DFT results

crystal  space group  case  method  remark  result  experiment
sodium neodymium ruthenium oxide NaNd2RuO6  P21/c, monoclinic  -  DFT-r2SCAN  -  Na rms displacement from equilibrium along a, ⟨u_a²⟩^(1/2), at 298 K 0.087 Å; rms displacement u_rms of Na along [010] at T = 298 K 0.085 Å; u_rms of Na along c at 298 K 0.081 Å; Nd rms displacement from equilibrium along a, ⟨u_a²⟩^(1/2), at 298 K 0.079 Å; rms displacement u_rms of Nd along [010] at T = 298 K 0.069 Å; u_rms of Nd along c at 298 K 0.077 Å  -
Y8IrIn2  C2/m  -  DFT-r2SCAN  -  Vzz(In) 8.16 ×10²¹ V/m²; indium electric field gradient (EFG) asymmetry parameter 0.19; abs(CQ) for In 152 MHz; highest In NQR frequency 25.3 MHz  -
orthorhombic InGaN2(010) [wurtzite (10-10)] deposited on trigonal GeO2(10-10)  -  -  r2SCAN+rVV10  -  minimum distance across the interface d_min 1.83 Å  -
Hf-Ni-Ga compound Hf6NiGa2  P-62m, hexagonal  neutral point defect V_Hf, 3g (0.75, 0, 0.5), hafnium-rich growth  DFT-r2SCAN  ends as Ni on Hf's site beside a vacancy of Ni  defect formation enthalpy ΔHf 2.9 eV  -
Ni-Pt-Zn compound Ni2Pt8Zn  C2/m, monoclinic  -  DFT-r2SCAN  -  Ni magnetic moment 1.07 μB  -
Cd3HgSe3Te  Cm  -  AM05  doubtful: the gap is so narrow that the bands may be crossed or inverted  computed band gap 0.0 eV  -
La8As4PS3  R-3m, rhombohedral  -  DFT-r2SCAN  -  phonon energy at 50% accumulation of the 77 K electrical resistivity 14 meV  -
K3VCl7  Cm  -  r2SCAN+U+rVV10  -  mean atomic volume 28 Å³ per atom  -
La-Rh-Au-Zn compound La2RhAu3Zn4  P-4m2, tetragonal  -  DFT-r2SCAN  -  electronic DOS at the Fermi energy 0.53 per eV per atom  -
La2Pd2Ag3  C2/m  -  DFT-r2SCAN  -  ρλ product along the least favorable axis 33.1 ×10⁻¹⁶ Ω m²  -
Rh-Pt-Al compound RhPt5Al4  P4/mmm, tetragonal  -  SOGGA  doubtful  DOS near EF (about ±0.2 eV) 0.676 states/eV per atom  -
crystalline Nb3TiN4 on an Al2O3 substrate, with 7 O/nm² at the interface  -  -  DFT-r2SCAN  a learned potential made the glass; this method failed its lab check  effective gate work function φm,eff 5.984 eV  -
Y-Sc-In compound Y4ScIn  P21/m, monoclinic  -  DFT-r2SCAN  -  Vzz(Sc) 2.21 ×10²¹ V/m²; scandium electric field gradient (EFG) asymmetry parameter 0.30; abs(CQ) for Sc 11.8 MHz; highest Sc NQR frequency 2.50 MHz; Vzz(In) 3.77 ×10²¹ V/m²; indium electric field gradient (EFG) asymmetry parameter 0.44  -
ZrFeAs  I4/mmm  -  DFT-r2SCAN  -  electronic DOS at the Fermi energy 0.38 per eV per atom  -
tetragonal SrCu2O2(100) deposited on rhombohedral LiCoO2(0001)  -  -  r2SCAN+rVV10  -  interface separation energy 1.54 J m-2; minimum distance across the interface d_min 1.79 Å; potential step due to the interface dipole 1.83 eV  -
bismuth manganese indium sulfide BiMnIn2S6  P21/m, monoclinic  -  r2SCAN+rVV10  -  elastic stiffness C11 52.0 GPa; elastic stiffness C12 17.4 GPa; elastic stiffness C13 21.1 GPa; elastic stiffness C22 83.5 GPa; elastic stiffness C23 26.1 GPa; elastic stiffness C33 71.9 GPa  -
ordered Mg0.25Hg0.75S  P-43m, cubic  point defect V_Hg  r2SCAN+rVV10 with HSE06 band edges  further charges may be stable  trap level Et − Ev (+4/+2) 0.28 eV; trap depth Ec − Et (+4/+2) 1.09 eV; trap level Et − Ev (+2/0) 0.63 eV; trap depth Ec − Et (+2/0) 0.74 eV; trap level Et − Ev (0/-2) 0.73 eV; trap depth Ec − Et (0/-2) 0.64 eV  -
barium palladium vanadium oxide BaPdV2O8  P-3, trigonal  -  DFT-r2SCAN  -  electron band mass 8.20 mₑ  -
ordered BeSnAs1.5P0.5  C2, monoclinic  (11-1) surface, terminated by As over Sn, from the bulk band edges  DFT-r2SCAN  -  surface ionization potential 5.2 eV  -
Pd3Ag2As2  C2/m  -  DFT-r2SCAN  -  palladium 4d occupation number per atom 9.3; occupied Pd 4d band center relative to the Fermi level -3.25 eV; silver 4d occupation number per atom 9.8; occupied Ag 4d band center relative to the Fermi level -4.45 eV; arsenic 4s occupation number per atom 1.7; occupied As 4s band center relative to the Fermi level -11.32 eV  -
Zr-Co-Al compound ZrCo2Al  I4/mmm, tetragonal  -  rVV10  -  magnetic moment 0.3 μB/atom  ZrCo2Al (L2_1, Fm-3m): saturation moment per atom 0.152 μB
Cd4Hg2Se2TeS3  C2  at 2 GPa  DSH+SOC  -  computed Eg^dir 1.284 eV  -
vanadium rhenium oxide V5Re5O24  C2, monoclinic  -  DFT-HSE06  -  computed lowest direct bandgap 1.22 eV; crystal density 4.69 g cm⁻³; energy relative to the most stable decomposition products 60 meV per atom  -
cesium rubidium gold fluoride CsRbAuF6  Cm, monoclinic  +2% biaxial strain parallel to (010)  PET-MAD-S 1.6 (machine-learned potential)  -  lowest zone-center optical phonon frequency (negative if imaginary) 59.00 cm⁻¹  -
Y-Rh-Al compound Y2Rh2Al  Immm, orthorhombic  -  DFT-r2SCAN  -  imaginary part of the interband dielectric function at 0.5 eV 68; imaginary part of the interband dielectric function at 0.75 eV 49; imaginary part of the interband dielectric function at 1 eV 29; imaginary part of the interband dielectric function at 1.25 eV 19; imaginary part of the interband dielectric function at 1.5 eV 15; imaginary part of the interband dielectric function at 2 eV 15  -
La-Ga-Sn compound La2Ga2Sn3  C2/m, monoclinic  -  r2SCAN, at 300 K with vibrations  -  equilibrium volume at 300 K (r2SCAN + phonons) 27.91 Å³ per atom  -
yttrium manganese fluoride YMnF7  P21/c, monoclinic  -  r2SCAN+U  -  elastic stiffness C46 -19.8 GPa  -
quartz (silica)  P3221, trigonal  point defect Cu_i  DFT-HSE06  the host may rearrange around Cu_i(-1)  total magnetic moment in charge state -1 0 μB  -
BaSr2Si3O9  P-1  -  DFT-r2SCAN  -  optical dielectric constant 2.82; lattice contribution to the static dielectric constant 7.13; refractive index n 1.68; optical anisotropy Δn 0.024; reflectance in the transparent region below the gap 0.064; electronic contribution to the polarizability 19.6 Å³ per formula unit  -
ordered Ba1.5Ca0.5LaTe3  C2/m, monoclinic  -  DFT-HSE06  -  computed band gap 0.0 eV  -
indium antimonide In8Sb  I4/mmm, tetragonal  -  DFT-r2SCAN  -  plasma energy ħω_p 7.39 eV; root mean square (RMS) electron velocity on the Fermi surface 11.2 ×10⁵ m/s; ρ·λ 10.6 ×10⁻¹⁶ Ω m²; smallest principal plasma frequency 7.27 eV; plasma frequency along the direction where it is highest 7.64 eV; electrical resistivity times electron mean free path (ρ·λ) for transport along the best axis 10.1 ×10⁻¹⁶ Ω m²  -
W-Mo-Ru-Pt compound WMoRuPt  Ama2, orthorhombic  fixed NbMoRuPt cell  SG4  -  DOS near EF (about ±0.2 eV) 0.744 states/eV per atom  -